DFT results

According to r²SCAN+SOC, Sr2MgCu [P4mm] (on the lattice of Sr2MgAg) has a density of states within about 0.2 eV of the Fermi level of 0.572 states/eV per atom. At the r²SCAN+SOC level, Cr3MnIn2 [P4mm] (remark: doubtful) shows a density of states within about 0.2 eV of the Fermi level of 1.166 states/eV per atom, a largest spin moment on one atom of 3.742 μB and a largest orbital moment on one atom, in size of 0.032 μB.